Simulation summary

compound	space group	theory	result
MoNi2P2	P-3m1	HSE06 hybrid DFT	cell volume 63.90 Å³; number of formula units Z 1
HgCd2S2Te	P3m1	GGA-PBEsol	cell volume (12 atoms) 333.6 Å³